{"formula": "InGa4P2As3", "sg": "Imm2, no. 44", "xc": "r2SCAN", "harmonic mean of the directional hole effective masses [m_0]": 0.327}
{"formula": "Rb2CaBr2I2", "sg": "I4/mmm, no. 139", "xc": "PBEsol", "remark": "doubtful", "harmonic mean of the directional hole effective masses [m_0]": 1.571}